First-principles data

at 2090 nm, r2SCAN carried to HSE06's gap by Miller's rule run on AgBiP2Se6 [R3], wavelength: 2090 finished: maximum phase-matched d_eff at 2090 nm = 58.72 pm/V, nonlinear optical figure of merit d²/n³ for phase matching at 2090 nm = 131.48 pm²/V², powder d_eff (λ = 2090 nm) = 44.91 pm/V, maximum SHG coefficient d for parallel pump and harmonic polarizations at 2090 nm = 63.95 pm/V